Simulation summary

## rhombohedral La$_2$(SeO$_4$)$_3$ in R$\bar{3}$c, no. 167
r2SCAN meta-GGA results
E$_{hull}$: 31 meV atom⁻¹
cohesive energy: 4.62 eV atom⁻¹
ρ$_{calc}$: 3.13 g/cc

## hexagonal Rb$_3$KRe$_2$O$_9$ in P6$_3$/mmc, no. 194
r2SCAN meta-GGA results
E$_{hull}$: 0.0 meV atom⁻¹
cohesive energy: 4.92 eV atom⁻¹
ρ$_{calc}$: 5.08 g/cc
SOC-corrected formation energy: -1.999 eV atom⁻¹